DFT results

[r2SCAN] La3Pd3SbP2 [Cmcm, #63]: magnetic moment per formula unit = 0.00 μB
[r2SCAN] Rb2FeBr5 [I4mm, #107] (remark: not the ground state): magnetic moment per formula unit = 5.00 μB
[r2SCAN] KGaGe [P-6m2, #187]: magnetic moment per formula unit = 0.00 μB
[r2SCAN] Mn2Co4SiGe [P4/mmm]: magnetic moment per formula unit = 10.00 μB
[HSE06+D3] Cd2AsBr [I-42d, #122]: magnetic moment per formula unit = 0.00 μB
[PBE] Cs2Pt [Fm-3m, #225]: magnetic moment per formula unit = 0.00 μB
[PBE] AuFeOTe [Cmme, #67]: magnetic moment per formula unit = 0.00 μB
[rev-vdW-DF2] WMoS4 [Amm2, #38]: magnetic moment per formula unit = 0.00 μB
[r2SCAN+rVV10] Li3PbSb3Te7 [R3, #146]: magnetic moment per formula unit = 0.00 μB
[r2SCAN] Be7BP3 [P222_1, #17]: magnetic moment per formula unit = 0.00 μB
[HISS] Er2O2S [P-3m1, #164] (remark: other calculations of this phase find no net moment): magnetic moment per formula unit = 6.0 μB
[revPBE] Ni2TiSn [Fm-3m, #225]: magnetic moment per formula unit = 0.00 μB
[LDA+U] rutile VO2 [P4_2/mnm, #136]: magnetic moment per formula unit = 1.00 μB
[r2SCAN+U] Ba3Fe2AlO9 [P-3m1, #164]: magnetic moment per formula unit = 8.89 μB
[r2SCAN] ScW [Cmmm, #65]: magnetic moment per formula unit = 0.00 μB
[r2SCAN+rVV10] CaY3In4 [R-3m, #166]: magnetic moment per formula unit = 0.00 μB